First-principles data

compound, symmetry, functional, result
Be2PbS3, P-3m1, DFT (PBEsol), volume of the unit cell 95.24 Å³; number of formula units Z 1
TiRuAl2, F-43m, DFT (PBE), volume of the unit cell 233.4 Å³; number of formula units Z 4; volume per atom 14.59 Å³
CdCr2Te4, Fd-3m, r2SCAN meta-GGA, volume of the unit cell 1590 Å³; number of formula units Z 8
LaTi2Rh2, I4/mmm, r2SCAN meta-GGA, volume of the unit cell 199.3 Å³; number of formula units Z 2
TiSiC2, P3m1, PET-MAD-S 1.6 (machine-learned potential), volume of the unit cell 46.85 Å³; number of atoms in the cell 4; volume per atom 11.71 Å³
KSnH, Ama2, DFT (PBEsol), volume of the unit cell 319.8 Å³; number of formula units Z 4
Hf6Al3Ge7Te2, I-4m2, r²SCAN+rVV10, volume of the unit cell 673.9 Å³; number of atoms in the cell 36
YScPd2, Fm-3m, r2SCAN meta-GGA, volume of the unit cell (16 atoms) 314.9 Å³; volume per atom 19.68 Å³
Na3GdI6, C2, PBE+U, volume of the unit cell 831.2 Å³; number of atoms in the cell 20
CuHg2AlS4, I-42m, HSE06 hybrid DFT, volume of the unit cell 353.3 Å³; number of atoms in the cell 16
La2Bi3RhTe9, P31m, r²SCAN+rVV10, volume of the unit cell 513.8 Å³; number of atoms in the cell 15
B2 ScAg, -, DFT (PBEsol), volume of the unit cell 38.77 Å³; number of atoms in the cell 2
Fe5Ir3, Im-3m, DFT (PBE), volume of the unit cell 209.6 Å³; number of formula units Z 2; volume per atom 13.10 Å³
FePt2Ni2, R3m, EAM (force field), "volume of the unit cell (hexagonal axes, Z = 3) 185.4 Å³"
Ac2Zn2Te, R-3m, r²SCAN+rVV10, "volume of the unit cell (hexagonal axes, Z = 3) 453.8 Å³"
As2GaN3, P3m1, r²SCAN+SOC, volume of the unit cell (6 atoms) 98.87 Å³
TeAsBr, P21/m, vdW-DF-cx, volume of the unit cell (6 atoms) 171.0 Å³
hexagonal lanthanum bromide, -, HSE06+D3, volume of the unit cell 238.2 Å³; number of atoms in the cell 8; volume per atom 29.77 Å³
Na2CoFeO4, P-3m1, DFT (PBE), volume of the unit cell (Z = 1) 82.55 Å³
cristobalite-type AlPO4, I-4, DFT (PBE), volume of the unit cell 192.7 Å³; number of atoms in the cell 12; volume per atom 16.06 Å³
Ba2Pd3Bi3, Immm, DFT (PBEsol), volume of the unit cell 888.9 Å³; number of formula units Z 4
GeBi2Se2Te2, R3m, PET-MAD-S 1.6 (machine-learned potential), "volume of the unit cell (hexagonal axes, 21 atoms) 607.0 Å³"
Sc2SnSe5, P-6m2, r²SCAN+rVV10, volume of the unit cell (8 atoms) 201.8 Å³; volume per atom 25.22 Å³
beta-antimony tetroxide, C2/c, PET-OMAD-S (machine-learned potential), volume of the unit cell (24 atoms) 307.3 Å³